Simulation summary

Zr$_{2}$RuB$_{6}$ (Pbam, #55) / r²SCAN / energy above hull (E$_{hull}$): 12 meV/atom / crystal binding energy relative to isolated atoms: 6.89 eV/atom / total density of states (TDOS) at E$_{F}$: 0.21 per eV per atom / bare electronic specific heat coefficient γ: 4.50 mJ/(mol K²) / D$_{calc}$: 6.60 g/cm^3
Sc2GaGe2 (Immm) / r²SCAN / energy above hull (E$_{hull}$): 43 meV/atom / crystal binding energy relative to isolated atoms: 4.42 eV/atom / total density of states (TDOS) at E$_{F}$: 0.44 per eV per atom / bare electronic specific heat coefficient γ: 5.25 mJ/(mol K²) / D$_{calc}$: 5.45 g/cm^3
Zr2AlSi (Amm2) / r²SCAN / energy above hull (E$_{hull}$): 25 meV/atom / crystal binding energy relative to isolated atoms: 5.69 eV/atom / total density of states (TDOS) at E$_{F}$: 0.48 per eV per atom / bare electronic specific heat coefficient γ: 4.56 mJ/(mol K²) / D$_{calc}$: 5.25 g/cm^3
RbRa$_{4}$F$_{10}$ (I4/mmm, #139) / r²SCAN / energy above hull (E$_{hull}$): 58 meV/atom / crystal binding energy relative to isolated atoms: 4.63 eV/atom / total density of states (TDOS) at E$_{F}$: 0.96 per eV per atom / bare electronic specific heat coefficient γ: 34.0 mJ/(mol K²) / D$_{calc}$: 5.96 g/cm^3 / formation energy with SOC: -3.616 eV/atom
CuPS (Pnma, #62) / r²SCAN / energy above hull (E$_{hull}$): 3 meV/atom / crystal binding energy relative to isolated atoms: 3.71 eV/atom / total density of states (TDOS) at E$_{F}$: 0.04 per eV per atom / bare electronic specific heat coefficient γ: 0.24 mJ/(mol K²) / D$_{calc}$: 4.05 g/cm^3
LaZnSi (P-6m2, #187) / r²SCAN / energy above hull (E$_{hull}$): 0.0 meV/atom / crystal binding energy relative to isolated atoms: 4.08 eV/atom / total density of states (TDOS) at E$_{F}$: 0.61 per eV per atom / bare electronic specific heat coefficient γ: 4.29 mJ/(mol K²) / D$_{calc}$: 5.69 g/cm^3
Fe$_{6}$Al$_{2}$B (P-62m, #189) / r²SCAN / energy above hull (E$_{hull}$): 64 meV/atom / crystal binding energy relative to isolated atoms: 4.76 eV/atom / total density of states (TDOS) at E$_{F}$: 0.60 per eV per atom / bare electronic specific heat coefficient γ: 12.78 mJ/(mol K²) / D$_{calc}$: 6.40 g/cm^3
MgMnCu4In2 (P4/mmm) / r²SCAN / energy above hull (E$_{hull}$): 46 meV/atom / crystal binding energy relative to isolated atoms: 3.23 eV/atom / total density of states (TDOS) at E$_{F}$: 0.25 per eV per atom / bare electronic specific heat coefficient γ: 4.80 mJ/(mol K²) / D$_{calc}$: 7.69 g/cm^3
Mg4Ga5Sn (P4/mmm) / r²SCAN / energy above hull (E$_{hull}$): 132 meV/atom / crystal binding energy relative to isolated atoms: 2.47 eV/atom / total density of states (TDOS) at E$_{F}$: 0.36 per eV per atom / bare electronic specific heat coefficient γ: 8.4 mJ/(mol K²) / D$_{calc}$: 4.82 g/cm^3 / formation energy with SOC: -0.041 eV/atom
LuCr$_{4}$Al$_{8}$ (I4/mmm, #139) / r²SCAN / energy above hull (E$_{hull}$): 8 meV/atom / crystal binding energy relative to isolated atoms: 3.90 eV/atom / total density of states (TDOS) at E$_{F}$: 0.30 per eV per atom / bare electronic specific heat coefficient γ: 9.2 mJ/(mol K²) / D$_{calc}$: 4.79 g/cm^3
ordered RhIn$_{0.2}$Al$_{0.8}$ (P4/mmm, #123) / r²SCAN / energy above hull (E$_{hull}$): 4 meV/atom / crystal binding energy relative to isolated atoms: 5.43 eV/atom / total density of states (TDOS) at E$_{F}$: 0.26 per eV per atom / bare electronic specific heat coefficient γ: 1.22 mJ/(mol K²) / D$_{calc}$: 8.82 g/cm^3
TiMnGaC (P-3m1, #164) / r²SCAN / energy above hull (E$_{hull}$): 105 meV/atom / crystal binding energy relative to isolated atoms: 5.09 eV/atom / total density of states (TDOS) at E$_{F}$: 0.26 per eV per atom / bare electronic specific heat coefficient γ: 2.44 mJ/(mol K²) / D$_{calc}$: 6.11 g/cm^3
PdPt$_{2}$Zn$_{8}$ (Immm, #71) / r²SCAN / energy above hull (E$_{hull}$): 27 meV/atom / crystal binding energy relative to isolated atoms: 2.89 eV/atom / total density of states (TDOS) at E$_{F}$: 0.26 per eV per atom / bare electronic specific heat coefficient γ: 6.8 mJ/(mol K²) / D$_{calc}$: 10.57 g/cm^3 / formation energy with SOC: -0.403 eV/atom
SrCaPdGa (Amm2, #38) / r²SCAN / energy above hull (E$_{hull}$): 46 meV/atom / crystal binding energy relative to isolated atoms: 3.29 eV/atom / total density of states (TDOS) at E$_{F}$: 0.57 per eV per atom / bare electronic specific heat coefficient γ: 5.36 mJ/(mol K²) / D$_{calc}$: 4.56 g/cm^3
Ca2LaAu2 (P4/mbm) / r²SCAN / energy above hull (E$_{hull}$): 50 meV/atom / crystal binding energy relative to isolated atoms: 3.69 eV/atom / total density of states (TDOS) at E$_{F}$: 0.71 per eV per atom / bare electronic specific heat coefficient γ: 8.35 mJ/(mol K²) / D$_{calc}$: 7.28 g/cm^3 / formation energy with SOC: -0.712 eV/atom
ZrCo$_{5}$B$_{2}$ (Immm, #71) / r²SCAN / energy above hull (E$_{hull}$): 157 meV/atom / crystal binding energy relative to isolated atoms: 5.46 eV/atom / total density of states (TDOS) at E$_{F}$: 0.59 per eV per atom / bare electronic specific heat coefficient γ: 11.04 mJ/(mol K²) / D$_{calc}$: 7.98 g/cm^3
Sr$_{2}$CaPd$_{6}$Pt$_{3}$ (R-3m, #166) / r²SCAN / energy above hull (E$_{hull}$): 88 meV/atom / crystal binding energy relative to isolated atoms: 4.53 eV/atom / total density of states (TDOS) at E$_{F}$: 0.82 per eV per atom / bare electronic specific heat coefficient γ: 23.2 mJ/(mol K²) / D$_{calc}$: 10.48 g/cm^3 / formation energy with SOC: -0.569 eV/atom
ordered Ba$_{0.6}$Sr$_{0.4}$ (R-3m, #166) / r²SCAN / energy above hull (E$_{hull}$): 13 meV/atom / crystal binding energy relative to isolated atoms: 1.94 eV/atom / total density of states (TDOS) at E$_{F}$: 1.13 per eV per atom / bare electronic specific heat coefficient γ: 2.65 mJ/(mol K²) / D$_{calc}$: 3.03 g/cm^3
NbP2 (C2/m) / r²SCAN / energy above hull (E$_{hull}$): 0.0 meV/atom / crystal binding energy relative to isolated atoms: 5.17 eV/atom / total density of states (TDOS) at E$_{F}$: 0.04 per eV per atom / bare electronic specific heat coefficient γ: 0.30 mJ/(mol K²) / D$_{calc}$: 5.33 g/cm^3 [measured: density = 5.392 g/cm³ (X-ray)]
ScFeP (P-62m, #189) / r²SCAN / energy above hull (E$_{hull}$): 106 meV/atom / crystal binding energy relative to isolated atoms: 5.05 eV/atom / total density of states (TDOS) at E$_{F}$: 0.37 per eV per atom / bare electronic specific heat coefficient γ: 2.61 mJ/(mol K²) / D$_{calc}$: 5.16 g/cm^3
MnSc$_{7}$Cl$_{12}$ (R-3, #148) / r²SCAN / energy above hull (E$_{hull}$): 30 meV/atom / crystal binding energy relative to isolated atoms: 4.34 eV/atom / total density of states (TDOS) at E$_{F}$: 0.34 per eV per atom / bare electronic specific heat coefficient γ: 16.2 mJ/(mol K²) / D$_{calc}$: 2.81 g/cm^3
Ti3VRh2 (Cmmm) / r²SCAN / energy above hull (E$_{hull}$): 2 meV/atom / crystal binding energy relative to isolated atoms: 5.56 eV/atom / total density of states (TDOS) at E$_{F}$: 0.50 per eV per atom / bare electronic specific heat coefficient γ: 7.08 mJ/(mol K²) / D$_{calc}$: 7.54 g/cm^3
Ca$_{6}$Pb$_{2}$N (Fm-3m, #225) / r²SCAN / energy above hull (E$_{hull}$): 0.0 meV/atom / crystal binding energy relative to isolated atoms: 3.39 eV/atom / total density of states (TDOS) at E$_{F}$: 0.002 per eV per atom / bare electronic specific heat coefficient γ: 0.045 mJ/(mol K²) / D$_{calc}$: 4.50 g/cm^3 / formation energy with SOC: -0.849 eV/atom
NbVNi (Amm2, #38) / r²SCAN / energy above hull (E$_{hull}$): 13 meV/atom / crystal binding energy relative to isolated atoms: 5.43 eV/atom / total density of states (TDOS) at E$_{F}$: 0.89 per eV per atom / bare electronic specific heat coefficient γ: 6.30 mJ/(mol K²) / D$_{calc}$: 8.10 g/cm^3
Gd$_{2}$CoSiI$_{2}$ (P3m1, #156) / r2SCAN+rVV10 / energy above hull (E$_{hull}$): 0.0 meV/atom / crystal binding energy relative to isolated atoms: 4.68 eV/atom / total density of states (TDOS) at E$_{F}$: 0.29 per eV per atom / bare electronic specific heat coefficient γ: 4.20 mJ/(mol K²) / D$_{calc}$: 6.69 g/cm^3 / formation energy with SOC: -1.122 eV/atom
LaMg$_{2}$AuSn (I4mm, #107) / r²SCAN / energy above hull (E$_{hull}$): 0.0 meV/atom / crystal binding energy relative to isolated atoms: 3.49 eV/atom / total density of states (TDOS) at E$_{F}$: 0.39 per eV per atom / bare electronic specific heat coefficient γ: 4.60 mJ/(mol K²) / D$_{calc}$: 6.73 g/cm^3 / formation energy with SOC: -0.697 eV/atom
Sc$_{7}$Mg (I4mm, #107) / r²SCAN / energy above hull (E$_{hull}$): 79 meV/atom / crystal binding energy relative to isolated atoms: 3.67 eV/atom / total density of states (TDOS) at E$_{F}$: 0.96 per eV per atom / bare electronic specific heat coefficient γ: 18.16 mJ/(mol K²) / D$_{calc}$: 2.82 g/cm^3
Ca$_{2}$Au$_{5}$Sn (I4mm, #107) / r²SCAN / energy above hull (E$_{hull}$): 120 meV/atom / crystal binding energy relative to isolated atoms: 3.58 eV/atom / total density of states (TDOS) at E$_{F}$: 0.38 per eV per atom / bare electronic specific heat coefficient γ: 7.20 mJ/(mol K²) / D$_{calc}$: 10.89 g/cm^3 / formation energy with SOC: -0.503 eV/atom
Y2MgAg (P4/mmm) / r²SCAN / energy above hull (E$_{hull}$): 14 meV/atom / crystal binding energy relative to isolated atoms: 3.41 eV/atom / total density of states (TDOS) at E$_{F}$: 0.91 per eV per atom / bare electronic specific heat coefficient γ: 8.60 mJ/(mol K²) / D$_{calc}$: 5.02 g/cm^3
CaTiRh (P4/nmm, #129) / r²SCAN / energy above hull (E$_{hull}$): 37 meV/atom / crystal binding energy relative to isolated atoms: 4.58 eV/atom / total density of states (TDOS) at E$_{F}$: 1.20 per eV per atom / bare electronic specific heat coefficient γ: 8.49 mJ/(mol K²) / D$_{calc}$: 4.74 g/cm^3
Sr$_{3}$Ag$_{8}$In$_{3}$ (C2/m, #12) / r²SCAN / energy above hull (E$_{hull}$): 30 meV/atom / crystal binding energy relative to isolated atoms: 2.82 eV/atom / total density of states (TDOS) at E$_{F}$: 0.42 per eV per atom / bare electronic specific heat coefficient γ: 13.9 mJ/(mol K²) / D$_{calc}$: 7.34 g/cm^3
YSc$_{2}$Ag (P4mm, #99) / r²SCAN / energy above hull (E$_{hull}$): 63 meV/atom / crystal binding energy relative to isolated atoms: 3.86 eV/atom / total density of states (TDOS) at E$_{F}$: 0.86 per eV per atom / bare electronic specific heat coefficient γ: 8.12 mJ/(mol K²) / D$_{calc}$: 4.83 g/cm^3